According to DFT-r2SCAN, Y2AgIn2 (Pmc21) has a volume of the conventional unit cell of 742.5 Å³, a number of atoms in the cell of 30 and a volume per atom of 24.75 Å³.
According to DFT-PBEsol, cubic SrTiO3 has a volume of the conventional unit cell of 59.27 Å³ and a number of atoms in the cell of 5.
At the DFT-HSE06 level, Sb2S3 (Fdd2) shows a volume of the conventional unit cell (Z = 8) of 1240 Å³.
At the DFT-r2SCAN level, YRhP (P213) shows a volume of the conventional unit cell of 227.6 Å³ and a number of atoms in the cell of 12.
At the DFT-r2SCAN level, TiAl3C (P4/mmm) shows a volume of the conventional unit cell (5 atoms) of 70.25 Å³.
According to BEEF-vdW, NbMo8 (I4/mmm) has a volume of the conventional unit cell (18 atoms) of 289.9 Å³ and a volume per atom of 16.11 Å³.
According to r2SCAN+D3(BJ), WMoS3Se (Cm) has a volume of the conventional unit cell of 222.8 Å³, a number of formula units Z of 2 and a volume per atom of 18.57 Å³.
According to r2SCAN+rVV10, TiZn4 (R-3m) has a volume of the conventional unit cell (hexagonal axes) of 217.3 Å³ and a number of atoms in the cell of 15.
According to DFT-PBE, HgZnSSe (R3m) has a volume of the conventional unit cell (hexagonal axes, 12 atoms) of 301.3 Å³.
According to LAK, cubic KTaO3 has a volume of the conventional unit cell of 64.59 Å³ and a number of formula units Z of 1.
At the GAM level, CSi5 (R32) shows a volume of the conventional unit cell (hexagonal axes) of 576.2 Å³ and a number of atoms in the cell of 36.
According to DFT-r2SCAN, PtAu3 (Pmm2) has a volume of the conventional unit cell of 67.76 Å³, a number of atoms in the cell of 4 and a volume per atom of 16.94 Å³.